DFT results

IrTl2F6 (P-3m1) / r2SCAN / unit cell volume: 147.2 Å³ / number of atoms in the cell: 9
Bi2Sr2S5 (Pnma) / rev-vdW-DF2 / unit cell volume: 938.5 Å³ / number of formula units Z: 4
Mo3Hf3CN5 (P3m1) / PET-OMat-S (machine-learned potential) / unit cell volume (12 atoms): 132.3 Å³ / volume per atom: 11.02 Å³
GeSi5N8 (Pm) / PET-OMat-S (machine-learned potential) / unit cell volume: 153.2 Å³ / number of atoms in the cell: 14
VTlTeO5 (P1) / r2SCAN / unit cell volume: 154.3 Å³ / number of formula units Z: 1
Sn4S5Te2Se (Cm) / PET-OMat-S (machine-learned potential) / unit cell volume: 657.8 Å³ / number of atoms in the cell: 24
Ti3SrBa2O9 (P4mm) / PBE / unit cell volume (Z = 1): 195.1 Å³
Cu5Co3Ru2 (P-6m2) / PBE / unit cell volume (Z = 1): 121.3 Å³